Calculated properties

## Tl3In2Cl2Br3 [Cm], -2.4% biaxial strain in the (001) plane
DFT-HSE06 results
maximum distance from In to its first-shell neighbors: 3.390 Å
out-of-plane strain ε_⊥ for the (001) orientation: 2.638 %